| compound | space group | method | largest lasting magnetic moment of any d shell in the paramagnetic regime [Bohr magnetons] | largest instantaneous d-shell moment m_inst [Bohr magnetons] | ratio of the quasiparticle effective mass to the band mass |
|---|---|---|---|---|---|
| Al6TiZr | P-6m2, No. 187 | PBEsol+DMFT | 0.196 | 1.674 | 1.072 |